| compound | functional | remark | κ_AF at 300 K [W/(m K)] | thermal diffusivity at 300 K [mm²/s] |
|---|---|---|---|---|
| a-As25S5Se70 | r2SCAN+rVV10 | a learned potential made the glass; this method failed its lab check; its conductivities tend to be low | 0.139 | 0.105 |
| a-Bi0.44Te0.56O1.78 | r2SCAN+rVV10 | a learned potential made the glass; this method failed its lab check; its conductivities tend to be low | 0.464 | 0.229 |
| a-B42N19O9Si30 (density 2.638 g/cm³) | r2SCAN+rVV10 | a learned potential made the glass; this method failed its lab check; its conductivities tend to be low | 1.02 | 0.458 |
| amorphous As5S50Te45 | r2SCAN+rVV10 | a learned potential made the glass; this method failed its lab check; its conductivities tend to be low | 0.144 | 0.114 |
| a-Si0.52La0.25Ba0.23O1.645 | r2SCAN+rVV10 | a learned potential made the glass; this method failed its lab check; its conductivities tend to be low | 0.516 | 0.281 |
| a-Hf0.46Al0.44La0.05Si0.05OxNy (N/(N+O) = 0.05) | r2SCAN+rVV10 | a learned potential made the glass; this method failed its lab check; its conductivities tend to be low | 0.848 | 0.346 |
| amorphous Hf62Si38 oxynitride with 37% N | r2SCAN+rVV10 | a learned potential made the glass; this method failed its lab check; its conductivities tend to be low | 0.676 | 0.296 |
| a-Si0.85Ca0.15OxNy (N/(N+O) = 0.52) | r2SCAN+rVV10 | a learned potential made the glass; this method failed its lab check; its conductivities tend to be low | 1.07 | 0.535 |
| a-Te0.5Si0.3S0.2 | r2SCAN+rVV10 | a learned potential made the glass; this method failed its lab check; its conductivities tend to be low | 0.116 | 0.106 |